First-principles data

compound  space group  system  method  remark  result
ilmenite-type CuVO₃  No. 148  vanadium self-interstitial, defect formation energy minimized over growth conditions  r²SCAN with HSE06 band edges  further charges may be stable  formation energy (charge +1, Fermi level at VBM) 2.26 eV; formation energy (charge 0, Fermi level at VBM) 3.46 eV
a-Si–Al–O (23.6 at.% Si, 11.6 at.% Al and 64.7 at.% O)  -  -  r²SCAN+rVV10  a learned potential made the glass  density d 2.30 g/cm^3
La₃MgAl₈  No. 115  -  DFT (r2SCAN)  -  average energy of a set of vacancies 1.06 eV
Ti3WCoAl5  P4mm  -  DFT (PBEsol)  -  average DOS within approximately ±0.2 eV of the Fermi level 0.731 states/eV per atom
Sc₀.₅Bi₀.₅FeO₃  No. 161  random solid solution  r²SCAN+U  -  mean absolute spin magnetic moment within Fe atomic spheres 3.89 μB
WCu₂In  No. 123  -  DFT (r2SCAN)  -  mean atomic volume 14.8 Å³/atom
CrO(PO4)  Cc  -  r²SCAN+U  -  computed direct band gap 1.91 eV
ScPd₃Cu₂  No. 65  -  DFT (r2SCAN)  -  mean imaginary part of the interband dielectric function from 800 to 2500 nm 42
TiMo₂Ga  No. 40  -  DFT (r2SCAN)  -  CIELAB lightness L* 80; a* coordinate in CIELAB color space 2; CIELAB b* -1; C* value in CIELAB color space 3
Al(110) [Fm3̄m]/La₂O₃(011̄1) [P3̄m1] Schottky contact  -  -  r²SCAN+rVV10 with HSE06 band edges  this method failed a lab check: a barrier's change between two metals on one substrate  n-type Schottky barrier 1.48 eV; p-type Schottky barrier 3.79 eV
F-43m AlP(110) on Cm ScAl3N4(010) [wurtzite (11-20)]  -  -  r²SCAN+rVV10  -  work of separation (WoS) 1.51 J/m²; minimum interfacial distance 1.78 Å; potential step due to the interface dipole 1.95 eV
Rh₄NiIn₅  No. 123  Pb at the In position (site 1 of 3), 1 out of 20  DFT (r2SCAN)  -  a 3.136 Å; c lattice constant 16.57 Å; avg. dopant–NN distance (8 neighbors) 2.797 Å; lattice volume change on a per-atom basis 0.580 %
CaAgVO₄  No. 62  -  DFT (r2SCAN)  -  electron effective mass along a 1.3 m₀; conduction-band effective mass along b 1.6 m₀; electron mass parallel to the c-axis 2.9 m₀
K₂MgCl₄  No. 139  -  r²SCAN+rVV10  -  mean Bader effective charge QB of K 0.88 e; mean Bader effective charge QB of Mg 1.74 e; mean Bader effective charge QB of Cl -0.87 e
Hf₅Si₃  No. 193  temp. 300 K  DFT (r2SCAN)  -  third-order force as a percentage of the second-order force for classical thermal displacements 12; 4ph percentage of the scattering rate of heat-carrying modes 8; percent of lattice heat conduction due to interband phonon tunneling 1
PbReO4I  Pmn21  -  DFT (r2SCAN)  -  n(Pb 6s) per atom summed over filled states 1.9; DOS-weighted average of E − E_VBM over occupied Pb 6s states -6.71 eV; n(Pb 6p) per atom summed over filled states 1.1; DOS-weighted average of E − E_VBM over occupied Pb 6p states -3.54 eV; n(Re 5d) per atom summed over filled states 3.9; DOS-weighted average of E − E_VBM over occupied Re 5d states -5.96 eV